First-principles data

At the r²SCAN level, orthorhombic AgTeS₂ (Pmn2₁, orthorhombic) (at a pressure of 4 GPa) shows a longest Te bond length in the first coordination shell of 2.373 Å and a (V − V_0)/V_0 of -10.62 %.